Calculated properties

1. Ho2Ru2O7 pyrochlore: r2SCAN meta-GGA maximum sphere-projected spin moment ms without 4f moments 1.18 μB